Task: estimate the r2SCAN result for orthorhombic lanthanum magnesium palladium silicide (La5MgPdSi3) (Imm2, No. 44).
Answer: ρ 5.62 g/cm³, formation energy ΔE_cp relative to the most competing phases 58 meV atom⁻¹, cohesive energy (E_coh) 4.62 eV/atom and DOS at the Fermi level 0.80 per eV per atom

Q: What does HSE06 give for orthorhombic cesium cadmium zirconium selenide (Cs2CdZrSe4) (Fddd, No. 70)?
A: The calculated energy band gap is 3.30 eV.

Q: What does rVV10 give for Br substituting for S (site 4 of 6) in YBi2SbS6 (Cm) (16.7% Br)?
A: The calculated largest spacing between adjacent energy levels near the Fermi level is 0.703 eV and the calculated energy of the lowest unoccupied state relative to the highest occupied state is 0.000 eV.

Task: estimate the GFN1-xTB (tight binding) result for zinc blende AlAs (F-43m, No. 216) (+3% uniaxial deformation along [001]).
Answer: minimum optical phonon frequency ω_min at the Γ point (imaginary modes negative) 331.0 1/cm

Task: estimate the r2SCAN result for hexagonal rubidium iridium lead hydride (RbIrPbH6) (P63mc, No. 186).
Answer: net magnetic moment μ 0.00 Bohr magnetons per atom

Q: What does PBEsol+DMFT at 600 K, paramagnetic give for Rb2MnBr4 (I4/mmm)?
A: The largest unscreened (instantaneous) local moment along one axis within DMFT is 4.86 Bohr magnetons, the largest long-time local moment (z component, paramagnetic DMFT) is 4.8 Bohr magnetons and the PM-phase electronic gap within DMFT is 3.6 eV.

Q: What does r2SCAN+rVV10 give for orthorhombic yttrium actinium fluoride (YAcF6) (Pmn21, No. 31)?
A: The modulus of rigidity is 44 GPa and the modulus of elasticity in tension is 114 GPa.

Q: What does PBE give for the hexagonal CMoN2Nb2 (11-20) surface (P-6m2, No. 187) (slab thickness = 8.9 Å)?
A: The surface energy per unit area is 2.53 J/m^2.

Q: What does r2SCAN give for NiSe (R3m)?
A: The max. atomic moment is 0.51 Bohr magnetons, the magnetization is 0.00 T, the magnitude of the spin polarisation of the Fermi-level density of states is 0.0 % and the energy of the lowest non-ferromagnetic order relative to the ferromagnetic state is -6 meV per magnetic atom.

Task: estimate the PBEsol with the coupling to phonons result for tetragonal calcium osmium boride (CaOsB) (P4/nmm, No. 129).
Answer: Sommerfeld coefficient 7.51 mJ/(mol K²)

Task: estimate the r2SCAN result for monoclinic NNaO3 (Cc, No. 9).
Answer: ρ 2.25 g/cm³ and cohesive energy (E_coh) 3.85 eV/atom
In the lab, NNaO3 (R-3c) shows a density of 2260 kg/m³, or 2.26 g/cm³ (solid) and a cohesive energy of 1795.4 kJ/mol (enthalpy of atomisation at 298 K).

Q: What does r2SCAN give for ScFeGe (P-62m)?
A: The net magnetic moment μ is 0.00 Bohr magnetons per atom.